Computed values

| Crystal | Symmetry | Functional | Result |
|---|---|---|---|
| Li2SiZn | P63/mmc, No. 194 | DFT (r2SCAN) | conventional cell volume (8 atoms) 124.9 Å³; volume per atom 15.61 Å³ |
| calcium hydride | P4/nmm, No. 129 | DFT (r2SCAN) | conventional cell volume (Z = 2) 72.54 Å³ |
| S6TaTi2 | P-31m, No. 162 | r2SCAN+rVV10 | conventional cell volume 174.3 Å³; number of formula units Z 1 |
| NiSi2Zr3 | Pnma, No. 62 | DFT (r2SCAN) | conventional cell volume 426.0 Å³; number of formula units Z 4 |